vdW-DF-cx run on C6 Ca3 Mg1 [Pm, no. 6] (remark: doubtful: it includes the strain energy of another functional's geometry) finished: energy relative to the composition-weighted average of Mg2C3 and Ca2C3 in their Pnnm forms = 9.280 meV per atom